crystal & space group & functional & average volume per atom [A^3/atom] \\
\hline
C16H12BrNO5S & P-1 & r²SCAN+rVV10 & 10 \\
RbSmHgTe$_3$ & Cmcm & r²SCAN+rVV10 & 35 \\
Ga4PN3 & Cm & r²SCAN & 13 \\
silicon monotelluride & C2/m & r²SCAN+rVV10 & 31 \\
Rb3TlCr2O8 & P-3m1 & r²SCAN & 19 \\
SrMg$_2$Ag$_4$Al & R$\bar{3}$m & r²SCAN & 22 \\
TaCoSi & F$\bar{4}$3m & MS2 & 14 \\
TaCuGa$_2$ & P4/mmm & r²SCAN+D3(BJ)-ATM & 14 \\